Simulation summary

[SCAN0] NiAg2Mn2O6 [R3] (remark: another spin order may be lower): magnetic moment = 2.00 μB per formula unit
[HSE06] CrGeTe2 [P4/mmm]: total spin moment per formula unit = 4.0 μB